Calculated properties

Sc<sub>2</sub>PtCoGa<sub>4</sub> (Amm2, orthorhombic)
functional: DFT-r2SCAN
volume of the unit cell (Z = 2): 258.6 Å³